DFT results

Ag3SeH (space group Pm-3m) by DFT-PBEsol -> longitudinal speed of sound in a polycrystal 3.704 km/s, transverse speed of sound in a polycrystal 1.387 km/s, elastic Debye temperature 190.3 K
Mg16Zn12Sn intermetallic (space group Cm, No. 8) by DFT-r2SCAN -> electrons per atom (filled shells, Zn 3d) 10, band centre from the Fermi level (filled shells, Zn 3d) -7.66 eV, electrons per atom (filled shells, Sn 5s) 1.8, band centre from the Fermi level (filled shells, Sn 5s) -7.79 eV, electrons per atom (filled shells, Sn 5p) 4.2, band centre from the Fermi level (filled shells, Sn 5p) -3.28 eV
AgGa2Al9 (space group P4/mmm) by DFT-r2SCAN -> interband ε2 (3 eV) 5.4, interband ε2 (5 eV) 1.6
Ac2CoN2 (space group I4/mmm), double counting: following, bands: r2scan, kelvin: 600 by r²SCAN+DMFT at 600 K, paramagnetic -> paramagnet's gap by DMFT 0.0 eV, paramagnet's largest lasting local moment along one axis by DMFT 1.06 μB, largest instantaneous local moment along one axis by DMFT 1.61 μB
lanthanum nickel silver arsenide (La2Ni4AgAs3) (space group P-4m2, No. 115) by DFT-r2SCAN -> plasma frequency 3.24 eV, rms Fermi velocity 3.90 ×10⁵ m/s, resistivity times mean free path 19.7 ×10⁻¹⁶ Ω m², lowest plasma frequency 1.83 eV, highest plasma frequency 3.75 eV, resistivity times mean free path along best axis 14.9 ×10⁻¹⁶ Ω m²
Al3Ag on amorphous SiO2 by r²SCAN with HSE06 band edges (remark: a learned potential made the glass; doubtful) -> hole barrier 5.323 eV
indium gallium zinc oxide (InGaZnO4) (space group P2/m, No. 10), W replacing In paired with antisite Zn on the Ga sublattice (W_In–Zn_Ga), an ordered alloy by DFT-HSE06 (remark: W_In(+3) may not be converged) -> binding energy (positive if they attract) (Fermi level at the valence band's top) 0.29 eV, binding energy (positive if they attract) (Fermi level at mid-gap) 0.95 eV
Cu2GeSe3 (space group P31m, No. 157) by DFT-r2SCAN -> interband ε2 (0.5 eV) 9.5, interband ε2 (0.75 eV) 11, interband ε2 (1 eV) 9.1, interband ε2 (1.25 eV) 6.8, interband ε2 (1.5 eV) 7.5, interband ε2 (2 eV) 5.6
strontianite (SrCO3) by PBE+D3 -> elastic constant C33 102 GPa, elastic constant C44 35.5 GPa, elastic constant C66 25.3 GPa
Fm-3m Ag(111) on P-3m1 Sm2O2S(01-11), fit 2 by r²SCAN+rVV10 -> shortest distance across 2.33 Å, interface dipole 1.10 eV
NiSi2/H-terminated diamond(110) interface by DFT-r2SCAN -> interface energy 0.36 J/m²
PtAu2F6 (space group P21/c), holes by HSE06 + SOC -> Seebeck coefficient at 600 K (doping 1e+18 per cm³) 764 μV/K, Seebeck coefficient at 600 K (doping 1e+19 per cm³) 566 μV/K, Seebeck coefficient at 600 K (doping 1e+20 per cm³) 368 μV/K, Seebeck coefficient at 600 K (doping 1e+21 per cm³) 177 μV/K